First-principles data

r2SCAN+rVV10 run on potassium cerium mercury selenide (K₃Ce₃HgSe₈) (space group C2/m) finished: K 3p orbital occupancy per atom = 6.0, barycentre of the filled part of the K 3p band referenced to the Fermi energy = -13.79 eV, Ce 5d orbital occupancy per atom = 2.0, Ce 4f orbital occupancy per atom = 1.1, barycentre of the filled part of the Ce 4f band referenced to the Fermi energy = -0.86 eV, Hg 5d orbital occupancy per atom = 9.9
r²SCAN run on BaGeF₆ (space group R-3m) finished: F 2p orbital occupancy per atom = 5.6, mean energy of the filled fluorine 2p states measured from the valence band edge = -1.62 eV
r²SCAN run on ZrFe₃Co₃Ga₆ intermetallic (space group P-1) finished: Zr 4d orbital occupancy per atom = 3.2, barycentre of the filled part of the Zr 4d band referenced to the Fermi energy = -2.48 eV, Fe 3d orbital occupancy per atom = 6.7, barycentre of the filled part of the Fe 3d band referenced to the Fermi energy = -2.82 eV, Co 3d orbital occupancy per atom = 7.8, barycentre of the filled part of the Co 3d band referenced to the Fermi energy = -2.67 eV
r²SCAN run on YMn4Fe8 (space group I4/mmm) finished: Y 4d orbital occupancy per atom = 2.3, barycentre of the filled part of the Y 4d band referenced to the Fermi energy = -2.31 eV, Mn 3d orbital occupancy per atom = 5.8, barycentre of the filled part of the Mn 3d band referenced to the Fermi energy = -2.77 eV, Fe 3d orbital occupancy per atom = 6.7, barycentre of the filled part of the Fe 3d band referenced to the Fermi energy = -2.67 eV
r²SCAN run on titanium silicide (Ti₅Si₄) (space group Pnma) finished: Ti 3d orbital occupancy per atom = 3.0, barycentre of the filled part of the Ti 3d band referenced to the Fermi energy = -1.73 eV, Si 3p orbital occupancy per atom = 3.1, barycentre of the filled part of the Si 3p band referenced to the Fermi energy = -3.21 eV
r²SCAN run on PdPt₂Cu intermetallic (space group P4/mmm) finished: Pd 4d orbital occupancy per atom = 9.2, barycentre of the filled part of the Pd 4d band referenced to the Fermi energy = -2.74 eV, Pt 5d orbital occupancy per atom = 9.0, barycentre of the filled part of the Pt 5d band referenced to the Fermi energy = -3.07 eV, Cu 3d orbital occupancy per atom = 9.7, barycentre of the filled part of the Cu 3d band referenced to the Fermi energy = -2.43 eV
r²SCAN run on zirconium nickel bismuth antimonide (Zr₃Ni₄Bi₂Sb₂) (space group I-42m) finished: Bi 6p orbital occupancy per atom = 3.6, mean energy of the filled bismuth 6p states measured from the valence band edge = -3.11 eV, Sb 5s orbital occupancy per atom = 1.6, mean energy of the filled antimony 5s states measured from the valence band edge = -9.59 eV, Sb 5p orbital occupancy per atom = 3.8, mean energy of the filled antimony 5p states measured from the valence band edge = -2.83 eV
r2SCAN+U run on strontium tin molybdenum oxide (Sr₃Sn₂MoO₉) (space group C2/m) finished: O 2p orbital occupancy per atom = 5.2, mean energy of the filled oxygen 2p states measured from the valence band edge = -3.52 eV
r²SCAN run on potassium lithium niobium oxide (K₂LiNbO₄) (space group P2₁/c) finished: K 3p orbital occupancy per atom = 6.0, mean energy of the filled potassium 3p states measured from the valence band edge = -11.53 eV, Nb 4d orbital occupancy per atom = 2.8, mean energy of the filled niobium 4d states measured from the valence band edge = -2.23 eV, O 2p orbital occupancy per atom = 5.0, mean energy of the filled oxygen 2p states measured from the valence band edge = -1.07 eV
r²SCAN run on lanthanum rhodium palladium germanide (La₃Rh₂Pd₂Ge₄) (space group Immm) finished: La 5d orbital occupancy per atom = 2.0, barycentre of the filled part of the La 5d band referenced to the Fermi energy = -2.46 eV, La 4f orbital occupancy per atom = 0.2, barycentre of the filled part of the La 4f band referenced to the Fermi energy = -1.69 eV, Rh 4d orbital occupancy per atom = 8.4, barycentre of the filled part of the Rh 4d band referenced to the Fermi energy = -2.37 eV
r²SCAN run on yttrium tantalum oxide (YTa₃O₉) (space group P2₁/m) finished: Y 4d orbital occupancy per atom = 1.1, mean energy of the filled yttrium 4d states measured from the valence band edge = -2.80 eV, Ta 5d orbital occupancy per atom = 2.3, mean energy of the filled tantalum 5d states measured from the valence band edge = -3.55 eV, O 2p orbital occupancy per atom = 4.9, mean energy of the filled oxygen 2p states measured from the valence band edge = -2.18 eV
r2SCAN+U run on ZnNiCoO₉P₂ (space group Pnma) finished: Zn 3d orbital occupancy per atom = 10, mean energy of the filled zinc 3d states measured from the valence band edge = -4.95 eV, Ni 3d orbital occupancy per atom = 8.1, mean energy of the filled nickel 3d states measured from the valence band edge = -2.57 eV, Co 3d orbital occupancy per atom = 6.8, mean energy of the filled cobalt 3d states measured from the valence band edge = -4.36 eV
r²SCAN run on Sc₄Co₃Ga intermetallic (space group P4/mmm) finished: Ga 4p orbital occupancy per atom = 2.9, barycentre of the filled part of the Ga 4p band referenced to the Fermi energy = -2.20 eV
r²SCAN run on AgS (space group Cmcm) finished: Ag 4d orbital occupancy per atom = 9.8, barycentre of the filled part of the Ag 4d band referenced to the Fermi energy = -3.78 eV, S 3p orbital occupancy per atom = 4.6, barycentre of the filled part of the S 3p band referenced to the Fermi energy = -3.70 eV
r²SCAN run on LaNiRh₂ intermetallic (space group R-3m) finished: Rh 4d orbital occupancy per atom = 8.3, barycentre of the filled part of the Rh 4d band referenced to the Fermi energy = -2.47 eV
r²SCAN run on titanium niobium tin boride (TiNb₃Sn₂B₂) (space group P3m1) finished: Sn 5p orbital occupancy per atom = 2.7, barycentre of the filled part of the Sn 5p band referenced to the Fermi energy = -3.39 eV, B 2p orbital occupancy per atom = 2.5, barycentre of the filled part of the B 2p band referenced to the Fermi energy = -2.91 eV